First-principles data

- (10$\bar{1}$0)-oriented YNb$_{6}$Sn$_{6}$ surface [No. 191], terminated by 2 Sn over 4 Nb: DFT-r2SCAN work function 4.19 eV
- Hf$_{2}$ZrSe$_{6}$ [No. 162]: r²SCAN+D4 shear modulus 22 GPa, Young's modulus 53 GPa